Task: estimate the r²SCAN+rVV10 result for In4Zr3Li [P4/mmm, tetragonal].
Answer: magnetic moment 0.00 μB/formula unit

Task: estimate the DFT-LDA result for SnNi2Ce2 [Immm, orthorhombic].
Answer: net moment 0.25 μB per formula unit